Simulation summary

## MgCdO2 [Pmc2_1, #26]
HSE06 hybrid DFT results
unit cell volume: 111.1 Å³
number of formula units Z: 2
volume per atom: 13.89 Å³

## Y2ThCu4 [P-1, #2]
r2SCAN meta-GGA results
unit cell volume (Z = 2): 284.2 Å³

## Pb2ZrSnO6 [R3m, #160]
r2SCAN meta-GGA results
unit cell volume (hexagonal axes): 425.6 Å³
number of formula units Z: 3

## Eu3SrF4Br4 [P4mm, #99]
PBE+U results
unit cell volume (Z = 1): 271.2 Å³